Fr2NaUCl6 (Fm-3m, No. 225) was studied in r²SCAN+U, where its magnetisation equals 0.10 T. Within r²SCAN, ScCrZn4 (F-43m) is found to have a magnetisation of 0.38 T and a spin polarisation at Fermi level of -83 %.